Calculated properties

- Ba2ScO4 in I4/mmm: PBEsol formation energy -2.84 eV/atom
- cassiterite (SnO2), (F_{O} + V_{Sn}) complex: r²SCAN (remark: F_O–v_Sn can rearrange into a lower defect) transition level above valence band (-2/-3) 1.32 eV
- RbSrVF6 in Imma: r2SCAN+U energy above hull 23 meV/atom, density 3.74 g/cm³
- BaPtZn in P-6m2: r²SCAN states at Fermi level with spin-orbit coupling 0.29 per eV per atom
- Fe2Rh5Pd in I4/mmm: BEEF-vdW density of states within about 0.4 eV of the Fermi level 1.218 states/eV per atom, largest spin moment on one atom 3.047 μB
- Mn3SnO8 in P63mc: r2SCAN+U calculated non-polar reference's band gap 1.04 eV
- LaCoIrO6 in P312, absolute temperature 600 K: r2SCAN+U lattice thermal conductivity 2.7 W/(m K), isotopically pure lattice thermal conductivity 2.7 W/(m K), lattice thermal conductivity in 100 nm grains 2.4 W/(m K), lattice thermal diffusivity 0.92 mm²/s, isochoric heat capacity 2.99 MJ/(m³ K), heat capacity weighted anharmonic linewidth percent of frequency 2.7
- Ba2Cu2FeF12(001) in P-1, terminated by half a plane of F, with half a plane of F and Cu beneath: r²SCAN work function 7.49 eV